Simulation summary

Crystal	Symmetry	Theory	Electron DOS effective mass [m_0]	Conduction-band effective DOS at 300 K [cm⁻³]	Energy separation to the next conduction band [eV]	Hole effective mass mp* [m_0]	mdh* [m_0]	Effective density of states at the valence band edge at 300 K [cm⁻³]
C5H9NS2	P-1	r²SCAN+rVV10	2.0	6.8e+19	0.39	5.7	6.2	3.9e+20